First-principles data

formula, space group, case, method, share of the heat-carrying phonons' scattering that is by four-phonon collisions at 300 K by the Boltzmann equation in r2SCAN+U [%], free path beyond which half of the heat is carried at 300 K by the Boltzmann equation in r2SCAN+U [nm]
Cu3WO6, Pa-3, temperature: 300, r2SCAN+U, 19.4, 31.4